Computed values

With r²SCAN, we obtain for AuHf₃₀SbC₁₅Br₂₉ (Cm, monoclinic) a unit-cell volume of 3458 Å³, a number of atoms in the cell of 152 and a volume per atom of 22.75 Å³.
With r²SCAN, we obtain for IrOs2O6 (P42/mnm) a unit-cell volume (18 atoms) of 191.9 Å³.
With r²SCAN, we obtain for Co₃MnS₈ (R-3, rhombohedral) a unit-cell volume (hexagonal axes) of 546.8 Å³ and a number of formula units Z of 3.
With r²SCAN, we obtain for Fe5Ge6Te6 (P-3m1) a unit-cell volume of 388.8 Å³ and a number of atoms in the cell of 17.
With r2SCAN+U+rVV10, we obtain for K₃Na₃MnBr₈ (R-3m, rhombohedral) a unit-cell volume (hexagonal axes) of 1397 Å³ and a number of formula units Z of 3.
Calculations on BaSr2CaO4 (P4/mmm) with HSE yield a unit-cell volume of 140.8 Å³ and a number of formula units Z of 1.
With r²SCAN, we obtain for Sc₆Mg₅In (Cmmm, orthorhombic) a unit-cell volume of 551.3 Å³ and a number of atoms in the cell of 24.
Calculations on Co₄Zn (I4/m, tetragonal) with r²SCAN yield a unit-cell volume (Z = 2) of 112.5 Å³.
Calculations on CsNaLiLaI₆ (R3, rhombohedral) with GGA-PBEsol yield a unit-cell volume (hexagonal axes) of 1240 Å³ and a number of formula units Z of 3.
With PET-OMat-S (machine-learned potential), we obtain for ZrNbN₂ (Imma, orthorhombic) a unit-cell volume (32 atoms) of 369.9 Å³.
Calculations on SrAg2GeS2Se2 (C2) with PET-OMAD-S (machine-learned potential) yield a unit-cell volume of 370.6 Å³, a number of formula units Z of 2 and a volume per atom of 23.16 Å³.
Calculations on CaMgHf₂P₄ (P4/mmm, tetragonal) with PET-OMat-S (machine-learned potential) yield a unit-cell volume (8 atoms) of 155.3 Å³ and a volume per atom of 19.41 Å³.